Computed values

At the r²SCAN+U+rVV10 shifted to the HSE06 gap level, Cl8 K2 Pb1 V1 (space group P2/m) shows a static index of refraction (electronic only) of 1.95, a high-frequency dielectric constant of 3.79, a refractive index at a wavelength of 589 nm of 2.14, a Δn (long-wavelength limit) of 0.172, a Δn(589 nm) of 0.313 and an energy at which direct absorption first reaches 1 per micrometre of 1.39 eV.

At the r²SCAN+rVV10 level, Ba2Sb2Te5 (space group Pnnm) shows a V/N of 36.6 Å3/atom.

At the r²SCAN level, Ti2Cu2Ga (space group P4/mbm) shows a NN Cu–Cu separation of 2.40 angstrom, a Ti–Cu nearest-neighbor distance of 2.50 angstrom and a Cu–Ga nearest-neighbor distance of 2.65 angstrom.

At the r²SCAN level, B1 Fe1 Ni1 (space group Pnma) shows a magnetic moment per atom of 0.93 Bohr magnetons per atom.